According to r2SCAN, LaY₃In₄O₁₂ [Pm] has a volume of the conventional unit cell (20 atoms) of 264.4 Å³.
At the CHGNet 0.3.0+D3(BJ) (machine-learned potential) level, thortveitite-type Sc2Ge2O7 [C2/m] shows a unit-cell volume of 277.6 Å³ and a number of atoms in the cell of 22.
According to PBEsol, Al5P2As2Bi [R3m] has a conventional cell volume (hexagonal axes) of 700.1 Å³ and a number of formula units Z of 3.
At the GAM level, HfAu₄Zn [C2/m] shows a cell volume (12 atoms) of 220.5 Å³ and a volume per atom of 18.38 Å³.
According to r2SCAN, BaPdRhGe₂ [C2] has a volume of the conventional unit cell of 660.2 Å³ and a number of atoms in the cell of 30.
According to optPBE-vdW, Co2Zn2Ge [P-3m1] has a volume of the conventional unit cell (Z = 1) of 69.72 Å³.
According to PBEsol, CuPd₂ [I4/mmm] has a unit cell volume of 81.18 Å³, a number of formula units Z of 2 and a volume per atom of 13.53 Å³.
According to PET-OMAD-S (machine-learned potential), Ta5P6 [P63/mcm] has a unit-cell volume (22 atoms) of 355.2 Å³ and a volume per atom of 16.15 Å³.
At the PBEsol level, Cd₄Al [Immm] shows a conventional cell volume of 202.5 Å³, a number of formula units Z of 2 and a volume per atom of 20.25 Å³.
At the r2SCAN level, LiCoRhSb [P4/nmm] shows a cell volume of 109.0 Å³, a number of formula units Z of 2 and a volume per atom of 13.62 Å³.
At the r2SCAN level, GaOsO4 [I41md] shows a unit cell volume (24 atoms) of 251.0 Å³ and a volume per atom of 10.46 Å³.
According to LDA, PbGePAs [R3m] has a unit cell volume (hexagonal axes) of 335.2 Å³ and a number of formula units Z of 3.